First-principles data

When OsIr$_2$PtP$_4$Te$_4$ (space group P1, #1) is calculated with hybrid DFT (HSE06), the cell volume is 221.9 Å³ and the number of atoms in the cell is 12.

When IrNbSi (space group Pnma, #62) is calculated with DFT-PBE, the unit cell volume (12 atoms) is 180.1 Å³.

When W3Au (space group Fm-3m) is calculated with DFT-PBE, the unit cell volume (Z = 4) is 265.4 Å³ and the volume per atom is 16.59 Å³.

We ran AM05 on AlSb (space group Pa-3) and found that its unit cell volume (16 atoms) is 429.2 Å³.

We ran DFT (r2SCAN) on Fe3Co (space group Immm) and found that its conventional cell volume (Z = 2) is 91.91 Å³ and its volume per atom is 11.49 Å³.

When Al$_4$CaBaSe$_4$Te$_4$ (space group C222, #21) is calculated with DFT-PBEsol, the unit-cell volume is 828.2 Å³ and the number of formula units Z is 2.

When MoMgS$_4$ (space group P2/c, #13) is calculated with TM, the volume of the unit cell (12 atoms) is 240.0 Å³.

When TiRuNi3In3 (space group Amm2) is calculated with DFT-PBEsol, the unit-cell volume (Z = 2) is 237.3 Å³.

We ran SevenNet-0 (machine-learned potential) on Ca2ZnCd3Ga2Al2 (space group C2) and found that its volume of the unit cell is 443.0 Å³, its number of formula units Z is 2 and its volume per atom is 22.15 Å³.

We ran DFT (LDA) on cubic TiSrO$_3$ (space group Pm$\bar{3}$m, #221) and found that its unit-cell volume is 57.25 Å³ and its number of formula units Z is 1.

When Mg$_4$S$_2$SeTe (space group P4mm, #99) is calculated with SCAN+rVV10, the cell volume is 164.5 Å³ and the number of atoms in the cell is 8.

When Hf$_6$Sc$_5$B$_{10}$C$_6$ (space group P$\bar{3}$m1, #164) is calculated with r2SCAN+rVV10, the volume of the unit cell (27 atoms) is 300.5 Å³.

When BaCaTi2O6 (space group Pmm2) is calculated with MACE-MPA-0 (machine-learned potential) (remark: doubtful: it relaxed to a cell whose proportions differ from the given one's by over 8%), the cell volume V is 131.6 Å³ and the number of formula units Z is 1.

We ran DFT (r2SCAN) on Tl$_2$TeI$_6$ (space group Fm$\bar{3}$m, #225) and found that its conventional cell volume is 1539 Å³ and its number of formula units Z is 4.

We ran DFT (r2SCAN) on La2Pd3Ge5 (space group Ibam) and found that its cell volume V is 782.4 Å³, its number of formula units Z is 4 and its volume per atom is 19.56 Å³.

We ran r2SCAN+D4 on W2MoTe2Se4 (space group Amm2) and found that its unit-cell volume (Z = 2) is 450.7 Å³ and its volume per atom is 25.04 Å³.

When VAlGa$_{14}$O$_{24}$ (space group P1, #1) is calculated with DFT (r2SCAN), the unit-cell volume (40 atoms) is 418.4 Å³.

When Zn$_2$Cd$_2$BeSe$_5$ (space group Imm2, #44) is calculated with PET-MAD-S 1.6 (machine-learned potential), the cell volume (Z = 2) is 475.4 Å³ and the volume per atom is 23.77 Å³.

We ran DFT-PBEsol on Zr$_6$B$_3$N$_2$ (space group C2/m, #12) and found that its conventional cell volume is 317.2 Å³, its number of atoms in the cell is 22 and its volume per atom is 14.42 Å³.

We ran PET-OMAD-S (machine-learned potential) on AlWO$_4$ (space group Pmmm, #47) and found that its unit-cell volume is 122.3 Å³ and its number of formula units Z is 2.

We ran DFT-PBEsol on GaPd$_2$Sr$_2$ (space group Fdd2, #43) and found that its cell volume V (Z = 8) is 941.4 Å³.

When Ge$_3$N$_4$ (space group I$\bar{4}$3d, #220) is calculated with DFT-PBEsol, the unit cell volume (28 atoms) is 316.1 Å³.

When Cu$_2$Zr$_4$KSi$_4$P$_2$Se$_2$F (space group I4/mmm, #139) is calculated with r2SCAN+rVV10, the unit cell volume is 578.6 Å³ and the number of formula units Z is 2.

We ran r2SCANh on OsLaNaH$_6$ (space group F$\bar{4}$3m, #216) and found that its cell volume is 392.4 Å³ and its number of atoms in the cell is 36.

We ran AM05 on rock-salt ZrN (space group Fm$\bar{3}$m, #225) and found that its volume of the conventional unit cell is 94.75 Å³ and its number of atoms in the cell is 8.

We ran PET-MAD-S 1.6 (machine-learned potential) on SnCd$_2$HgS$_4$ (space group Cmmm, #65) and found that its unit cell volume is 339.6 Å³, its number of formula units Z is 2 and its volume per atom is 21.23 Å³.

When RuIr (space group R$\bar{3}$m, #166) is calculated with SevenNet-0 (machine-learned potential), the unit cell volume (hexagonal axes) is 85.57 Å³ and the number of atoms in the cell is 6.

When LiC$_4$PN$_4$F$_2$ (space group Pbcm, #57) is calculated with DFT (r2SCAN), the volume of the conventional unit cell (48 atoms) is 786.2 Å³.

When KRbS$_3$ (space group Cmc2$_1$, #36) is calculated with MACE-MPA-0+D3(BJ) (machine-learned potential), the unit cell volume (20 atoms) is 571.4 Å³.

We ran DFT-PBEsol on B2 TiAu (space group Pm-3m) and found that its cell volume is 33.65 Å³ and its number of atoms in the cell is 2.

We ran r2SCAN+rVV10 on SiC (space group Amm2) and found that its unit-cell volume is 174.0 Å³ and its number of formula units Z is 8.

We ran DFT (r2SCAN) on NbLaO$_4$ (space group Cmmm, #65) and found that its unit cell volume is 177.0 Å³ and its number of formula units Z is 2.